We ran PBE0 on LiSc2BiO6 (No. 146) (12% unlike-species pairs, R3 ordering) (remark: doubtful: it includes the strain energy of another functional's geometry) and found that its energy relative to the R3 order with 100% unlike pairs is 69.93 meV/atom.